Simulation summary

When Sc₄Si₂C (#12) is calculated with HSE06, the calculated band gap is 0.0 eV.

When the lanthanum nickel oxide LaNiO₃ (#62) is calculated with r2SCAN+U, the states at the Fermi level is 0.13 per eV per atom.

When hexagonal Ni₃In is calculated with PET-OMat-S (machine-learned potential), the lowest optical phonon at the zone centre (negative if imaginary) is 79.18 cm⁻¹.

When Tb in contact with Cd₂SeTe(001) is calculated with r2SCAN with HSE06 band edges (remark: this method failed a lab check: a barrier's change between two contacts on one III–V crystal; this method failed a lab check: a barrier's change between two nitrides or other such compounds on Si or Ge; 4f levels left out), the electron barrier is -0.15 eV and the hole barrier is 1.25 eV.

We ran r2SCAN on TlIO2F2 (Pca21) and found that its mean Bader charge (Tl) is 0.89 e, its mean Bader charge (I) is 2.81 e, its mean Bader charge (O) is -1.12 e and its mean Bader charge (F) is -0.73 e.

We ran HSE06 on the Se_As defect in zincblende InAs (remark: further charges may be stable) and found that its transition level above valence band (+1/0) is 0.43 eV and its transition level below conduction band (+1/0) is 0.00 eV.

When a film of ScPt(110) (Pm3̄m) on MgAg(110) (Pm3̄m) is calculated with r2SCAN+rVV10, the work of separation is 2.45 J/m², the shortest distance across is 2.81 Å and the contact potential is -0.42 eV.

When V2WMo2 (R-3m) is calculated with r2SCAN, the lattice constant a is 4.349 Å, the lattice constant c is 13.42 Å, the density is 10.82 g/cm³ and the mean distance to the nearest neighbour is 2.655 Å.

We ran r2SCAN on Sr3CoON2 (P4/mmm) and found that its vibrational free energy (50 K) is 45 meV/atom, its vibrational free energy (100 K) is 43 meV/atom, its vibrational free energy (200 K) is 28 meV/atom, its vibrational free energy (298 K) is 4 meV/atom, its vibrational free energy (600 K) is -111 meV/atom and its vibrational free energy (1000 K) is -320 meV/atom.

We ran r2SCAN on the yttrium ruthenium rhodium boride YRu₂RhB (#123) and found that its field gradient Vzz (Y) is -0.18 ×10²¹ V/m², its field gradient's asymmetry (Y) is 0.00, its field gradient Vzz (Ru) is -10.2 ×10²¹ V/m², its field gradient's asymmetry (Ru) is 0.29, its quadrupole coupling size (Ru) is 113 MHz and its highest NQR line (Ru) is 33.4 MHz.

When Ru2CrGe (Fm-3m) (at 600 K) is calculated with r2SCAN, the frequency below which heat is carried (50%) is 147 cm-1 and the frequency below which heat is carried (90%) is 215 cm-1.

When the 119Sn Mössbauer effect in Rh-Pd-Sn compound Rh₂PdSn₄ (#166) is calculated with r2SCAN, the mean isomer shift against CaSnO3 or SnO2 is 1.87 mm/s.

When antiperovskite Yb₃PbO is calculated with r2SCAN (remark: metallic, and in good metals electrons carry most of the heat), the bulk over shear modulus is 1.35, the longitudinal sound speed is 3.42 km/s, the transverse sound speed is 2.09 km/s, the mean sound speed is 2.31 km/s, the Debye temperature is 245 K and the minimum lattice thermal conductivity is 0.54 W/(m K).

When the S_P defect in LaSiP₃ (#14) (site 4e at 0.32 0.71 0.74) is calculated with r2SCAN with HSE06 band edges, the transition level above valence band (+1/0) is 1.25 eV and the transition level below conduction band (+1/0) is 0.02 eV.

When Sn2GeSiO8 (I-4) is calculated with SevenNet-0 (machine-learned potential), the lowest optical phonon at the zone centre (negative if imaginary) is 91.65 cm⁻¹.

When a neutral H interstitial in KInW2O8 (P-3m1) (36-atom cell) is calculated with PBEsol (remark: doubtful: two programs disagree under PBEsol), the largest spin moment on one atom is 0.334 μB.

We ran HSE06 + SOC on positive charge carriers (holes) in AgBSe₂ (#2) and found that its Seebeck coefficient at 900 K (doping 1e+18 per cm³) is 677 μV/K, its Seebeck coefficient at 900 K (doping 1e+19 per cm³) is 480 μV/K, its Seebeck coefficient at 900 K (doping 1e+20 per cm³) is 285 μV/K and its Seebeck coefficient at 900 K (doping 1e+21 per cm³) is 114 μV/K.

We ran r2SCAN with HSE06 band edges on the Zr_Sc defect in cubic Sc₂O₃ (#206) (site 8a at 0 0 0, in the growth that favours it most) and found that its formation energy with Fermi level at valence band top (charge +1) is -4.22 eV, its formation energy with Fermi level at valence band top (charge 0) is 0.69 eV and its formation energy with Fermi level at valence band top (charge -1) is 5.81 eV.

When SrTa2As2O11 (Cm) is calculated with PBEsol (remark: doubtful), the hole mass (harmonic mean over directions) is 2.155 m_e.

We ran r2SCAN on Zr(HPO₄)₂ (#110) and found that its mean Bader charge (Zr) is 2.84 e, its mean Bader charge (H) is 0.65 e, its mean Bader charge (P) is 3.91 e and its mean Bader charge (O) is -1.50 e.

When La₂O₂(SeO₃) (#7) is calculated with r2SCAN (remark: signs depend on the cell's orientation), the piezoelectric stress coefficient (e31) is 0.57 C/m², the piezoelectric stress coefficient (e32) is 0.53 C/m², the piezoelectric stress coefficient (e33) is 0.47 C/m² and the piezoelectric stress coefficient (e35) is 0.12 C/m².

We ran r2SCAN on perovskite GdTiO₃ (1 0 0) (2 O termination above Gd) and found that its work function is 3.0 eV.

When the francium samarium zinc selenide FrSmZnSe₃ (#63) is calculated with HSE06 (remark: 4f levels left out), the calculated least direct gap is 2.91 eV, the calculated band gap with spin-orbit coupling is 2.79 eV and the calculated least direct gap with spin-orbit coupling is 2.79 eV.

When RbBrI₆ (#166) is calculated with DD-RSH-CAM, the calculated band gap is 2.2 eV.